Ni2Al5 (P63/mmc) was studied in DFT-r2SCAN, where its ε″ (interband, 0.5 eV) equals 102, its ε″ (interband, 0.75 eV) equals 58, its ε″ (interband, 1 eV) equals 36, its ε″ (interband, 1.25 eV) equals 31, its ε″ (interband, 1.5 eV) equals 27 and its ε″ (interband, 2 eV) equals 33.
Within DFT-r2SCAN, a-Cu62Y38 (remark: a learned potential made the glass) is found to have a Kubo-Greenwood resistivity at room temperature of 143 uOhm cm.
Within DFT-r2SCAN, BaPt2Au (R-3m) is found to have a magnetization M of 0.00 μB per atom.
Fm-3m SrO(100) covered by P4_2/mnm IrO2(110) was studied in r2SCAN+rVV10 (remark: this method failed a lab check: work of separation), where its work of separation (WoS) equals 1.25 J/m2.
Cs3CaIn3I8 (R-3m) was studied in r2SCAN+rVV10, where its Cs-site Vzz equals -5.75 ×10²¹ V/m², its Cs quadrupolar asymmetry parameter ηQ equals 0.20, its unsigned quadrupole coupling constant (QCC) of Cs equals 0.477 MHz, its highest Cs NQR frequency equals 0.102 MHz, its Ca-site Vzz equals 0.25 ×10²¹ V/m² and its Ca quadrupolar asymmetry parameter ηQ equals 0.00.
Within r2SCAN+rVV10, VHSeS (R3m) is found to have a V-site Vzz of -1.75 ×10²¹ V/m², a V quadrupolar asymmetry parameter ηQ of 0.00, an unsigned quadrupole coupling constant (QCC) of V of 2.20 MHz, a highest V NQR frequency of 0.471 MHz, a H-site Vzz of -0.75 ×10²¹ V/m² and a H quadrupolar asymmetry parameter ηQ of 0.00.
Ru3Sn (Cmcm) was studied in DFT (LDA), where its formation enthalpy equals 0.12 eV atom⁻¹.
Electron carriers in monoclinic lanthanum tantalate was studied in r2SCAN + SOC, where its Seebeck coefficient at 600 K and a carrier concentration of 1e+18 cm⁻³ equals -726 μV K⁻¹, its Seebeck coefficient at 600 K and a carrier concentration of 1e+19 cm⁻³ equals -528 μV K⁻¹, its Seebeck coefficient at 600 K and a carrier concentration of 1e+20 cm⁻³ equals -331 μV K⁻¹ and its Seebeck coefficient at 600 K and a carrier concentration of 1e+21 cm⁻³ equals -142 μV K⁻¹.
Within r2SCAN+rVV10, Mn2MoS4Se2 (P3m1) (remark: doubtful) is found to have a formation enthalpy of -0.66 eV atom⁻¹.
TiNb5C5 (C2/m) was studied in DFT-r2SCAN, where its Drude plasma frequency equals 3.57 eV, its root-mean-square Fermi velocity equals 4.21 ×10⁵ m/s, its product of electrical resistivity ρ and carrier mean free path λ equals 17.6 ×10⁻¹⁶ Ω m², its ħω_p,min equals 3.06 eV, its plasma frequency along the direction where it is highest equals 3.91 eV and its ρ × λ (best axis) equals 15.2 ×10⁻¹⁶ Ω m².
Within DFT-HSE06, a N-on-O substitution in zircon-type ZrSiO4 is found to have a transition level ε(+2/+1) measured from the VBM of 0.91 eV, a transition level ε(+2/+1) measured down from the CBM of 5.53 eV, a transition level ε(+1/0) measured from the VBM of 1.42 eV and a transition level ε(+1/0) measured down from the CBM of 5.03 eV.
Within DFT-HSE06, the B–F complex (B_C–F_i) in 4H-silicon carbide (remark: shallow levels aren't counted) is found to have a lower limit of the stable charge-state range of -2 e.
Within DFT-r2SCAN, AgPt2S4 (Fd-3m) is found to have an Ag-site Vzz of 0.00 ×10²¹ V/m², a S-site Vzz of -3.26 ×10²¹ V/m², a S quadrupolar asymmetry parameter ηQ of 0.00, an unsigned quadrupole coupling constant (QCC) of S of 5.48 MHz and a highest S NQR frequency of 2.74 MHz.
CoNiPt4 (P4/mmm) was studied in DFT-r2SCAN, where its bulk modulus B equals 242 GPa.
copper indium oxide (CuInO2) (C2) was studied in DFT-r2SCAN, where its N(E) within ~0.2 eV of EF equals 0.363 states/eV per atom.
A K-on-Ba substitution in Ba2Mg3F10 (C2/m) (site 4i at 0.11 0 0.72) was studied in r2SCAN with HSE06 band edges (remark: further charges may be stable), where its emission linewidth at room temperature for electron capture by the 0 charge state equals 1.03 eV.
Within DFT-PBEsol, Pd12AuGe3 (P4/mmm) (on the lattice of Pd12AuSn3) is found to have a reflectance at 589 nm of 65.80 %, a real part of the complex refractive index at 589 nm of 3.126, an absorption index k at 589 nm of 4.420, a real part of the complex refractive index at 193 nm of 1.221 and an absorption index k at 193 nm of 1.729.
Mg6Ag10Zn (P-31m) was studied in DFT-r2SCAN, where its Mg–Ag nearest-neighbor distance equals 2.74 angstrom, its shortest Ag–Ag distance equals 2.81 angstrom and its Mg–Zn nearest-neighbor distance equals 2.97 angstrom.
Within DFT-r2SCAN, La2ZnO4 (Pnma) is found to have an average volume per atom of 17.2 Å^3/atom.
TiZnGa (P6_3/mmc) was studied in SOGGA, where its formation enthalpy equals -0.40 eV atom⁻¹.
Within r2SCAN+rVV10, R-3c IrF3(0001) covered by Fm-3m Ag(111) is found to have a closest atomic contact across the interface of 2.35 angstrom and a dipole potential step across the interface of -2.04 eV.
Ag2CdSnTe4 (I-42m) was studied in DFT (LDA) (remark: without LO-TO splitting), where its highest-frequency Γ mode without LO–TO splitting equals 188 cm⁻¹.
Cs2MnP2O7 (Pnma) was studied in r2SCAN+U, where its ω_max equals 1208 cm⁻¹, its highest LO phonon frequency at Γ equals 1208 cm⁻¹, its centroid of the phonon DOS equals 417 cm⁻¹, its Debye temperature θD from the average phonon frequency equals 799 K, its max. phononic bandgap width equals 113 cm⁻¹ and its zero-point vibrational energy (ZPVE) equals 77.5 meV atom⁻¹.
Within HSE06 + SOC, the AlxGa1−xN (x = 0.3125)/InxGa1−xN (x = 0.0625) interface on a (0001) GaN substrate (remark: this method failed a lab check: barrier for holes) is found to have a valence-band offset (Al0.3125Ga0.6875N minus In0.0625Ga0.9375N) of -0.316 eV.
Within PET-OMat-S (machine-learned potential), MgCd5Se4Te2 (P3m1) is found to have a lowest Γ-point phonon frequency excluding acoustic modes (imaginary reported as negative) of 18.63 cm⁻¹.
Br on Se's site in Er2MgSe4 (Fd-3m) (in the growth that favours it most) was studied in r2SCAN+rVV10 with HSE06 band edges, where its ΔEf(q = +1) with the Fermi energy at the VBM equals -1.56 eV and its ΔEf(q = 0) with the Fermi energy at the VBM equals 0.59 eV.
CsAsOF4 (P21/c) was studied in DFT-r2SCAN, where its mean vibrational wavenumber of the Cs sublattice equals 60 cm⁻¹, its mean vibrational wavenumber of the As sublattice equals 335 cm⁻¹, its mean vibrational wavenumber of the O sublattice equals 529 cm⁻¹ and its mean vibrational wavenumber of the F sublattice equals 330 cm⁻¹.
BaPdPu2S4 (Cmcm) was studied in DFT-r2SCAN, where its Ba 5p PDOS per atom integrated over occupied states equals 6.0, its Pd 4d PDOS per atom integrated over occupied states equals 9.2, its Pu 6d PDOS per atom integrated over occupied states equals 2.1 and its Pu 5f PDOS per atom integrated over occupied states equals 5.3.
KTcCl5 (P-1) was studied in r2SCAN+rVV10, where its electron DOS mass mde equals 5.0 mₑ, its conduction-band effective DOS at room temperature equals 2.8e+20 per cm³, its energy difference from the first conduction band to the next with the same spin equals 0.13 eV, its mh equals 5.2 mₑ, its DOS effective mass m*_DOS (holes) equals 5.9 mₑ and its effective density of states in the valence band at room temperature equals 3.6e+20 per cm³.
GeP7 (P2_1/c) was studied in HSE06 + SOC, where its ratio of electrical conductivity to relaxation time along the highest-conductivity axis at 600 K without doping equals 0.00019 ×10¹⁸ per Ω m s, its ratio of electrical conductivity to relaxation time along the highest-conductivity axis at 900 K without doping equals 0.013 ×10¹⁸ per Ω m s, its intrinsic conductivity per relaxation time σ/τ at 600 K along the second most conductive axis equals 0.00016 ×10¹⁸ per Ω m s, its intrinsic conductivity per relaxation time σ/τ at 900 K along the second most conductive axis equals 0.010 ×10¹⁸ per Ω m s, its undoped σ/τ along the least conducting axis at 600 K equals 7.9e-05 ×10¹⁸ per Ω m s and its undoped σ/τ along the least conducting axis at 900 K equals 0.0050 ×10¹⁸ per Ω m s.
Within DFT-PBEsol, a Sn-on-In substitution (next to 4 As) in In4AlN2As3 (Cm) (1 in 12) is found to have a N(E) within ~0.4 eV of EF of 0.133 states/eV per atom.
Within r2SCAN+rVV10, SiAsS (P-1) is found to have a CBM effective mass of 0.64 mₑ.